SnInCu2 (Pmmn, no. 59) was studied in PBEsol, where its conventional cell volume (Z = 2) equals 145.2 Å³ and its volume per atom equals 18.15 Å³.
sodium titanium disulfide (R-3m, no. 166) was studied in PBEsol, where its unit cell volume (hexagonal axes) equals 210.1 Å³, its number of formula units Z equals 3 and its volume per atom equals 17.50 Å³.
Within HSEsol, Zr3GeP (Cmcm, no. 63) is found to have a cell volume of 388.3 Å³ and a number of formula units Z of 4.
Within r²SCAN-L, AlB3N3P (R3m, no. 160) is found to have a volume of the unit cell (hexagonal axes, 24 atoms) of 205.9 Å³.